Calculated properties

Calculations on Ge3Se2S (space group C2/m) with HSE06 with spin–orbit coupling yield an undoped Seebeck coefficient along the third-best conducting direction at 300 K of 141 μV K⁻¹, an undoped Seebeck coefficient along the third-best conducting direction at 600 K of 100 μV K⁻¹ and an undoped Seebeck coefficient along the third-best conducting direction at 900 K of 72 μV K⁻¹.